Computed values

We ran r2SCAN+rVV10 on Y2NBr2Cl in C2/m and found that its rms displacement along one axis at 298 K (Y) is 0.090 Å, its rms displacement along one axis at 298 K (N) is 0.093 Å, its rms displacement along one axis at 298 K (Br) is 0.106 Å and its rms displacement along one axis at 298 K (Cl) is 0.105 Å.

When BaAgSb in P63/mmc is calculated with r2SCAN+rVV10, the rms displacement along one axis at 298 K (Ba) is 0.104 Å, the rms displacement along one axis at 298 K (Ag) is 0.117 Å and the rms displacement along one axis at 298 K (Sb) is 0.101 Å.

We ran r2SCAN+U on Mn3Fe2Ge3O12 in Ia-3d and found that its rms displacement along one axis at 298 K (Mn) is 0.103 Å, its rms displacement along one axis at 298 K (Fe) is 0.070 Å, its rms displacement along one axis at 298 K (Ge) is 0.067 Å and its rms displacement along one axis at 298 K (O) is 0.090 Å.

We ran DFT-r2SCAN on SrAlIO6 in P-31c and found that its rms displacement along one axis at 298 K (Sr) is 0.085 Å, its rms displacement along one axis at 298 K (Al) is 0.071 Å, its rms displacement along one axis at 298 K (I) is 0.061 Å and its rms displacement along one axis at 298 K (O) is 0.084 Å.

We ran DFT-r2SCAN on orthorhombic perovskite SrHfO3 in Pnma and found that its rms displacement along one axis at 298 K (Sr) is 0.085 Å, its rms displacement along one axis at 298 K (Hf) is 0.054 Å and its rms displacement along one axis at 298 K (O) is 0.087 Å.

We ran DFT-r2SCAN on wurtzite AlP in P63mc and found that its rms displacement along one axis at 298 K (Al) is 0.084 Å and its rms displacement along one axis at 298 K (P) is 0.080 Å.

We ran DFT-r2SCAN on AgInF4 in P21/c and found that its rms displacement along one axis at 298 K (Ag) is 0.201 Å, its rms displacement along one axis at 298 K (In) is 0.107 Å and its rms displacement along one axis at 298 K (F) is 0.155 Å.

When V2O3(SeO4)2 in C2/c is calculated with DFT-r2SCAN, the rms displacement along one axis at 298 K (V) is 0.090 Å, the rms displacement along one axis at 298 K (Se) is 0.083 Å and the rms displacement along one axis at 298 K (O) is 0.112 Å.

We ran r2SCAN+rVV10 on Sr5As4 in Cmce and found that its rms displacement along one axis at 298 K (Sr) is 0.105 Å and its rms displacement along one axis at 298 K (As) is 0.102 Å.

We ran DFT-r2SCAN on NaInSe2 in R-3m and found that its rms displacement along one axis at 298 K (Na) is 0.144 Å, its rms displacement along one axis at 298 K (In) is 0.105 Å and its rms displacement along one axis at 298 K (Se) is 0.101 Å.

When GaWMoO6 in Pc is calculated with r2SCAN+U, the rms displacement along one axis at 298 K (Ga) is 0.063 Å, the rms displacement along one axis at 298 K (W) is 0.053 Å, the rms displacement along one axis at 298 K (Mo) is 0.055 Å and the rms displacement along one axis at 298 K (O) is 0.071 Å.

When Pb(OH)Cl in C2/m is calculated with r2SCAN+rVV10, the rms displacement along one axis at 298 K (Pb) is 0.129 Å, the rms displacement along one axis at 298 K (O) is 0.125 Å, the rms displacement along one axis at 298 K (H) is 0.210 Å and the rms displacement along one axis at 298 K (Cl) is 0.148 Å.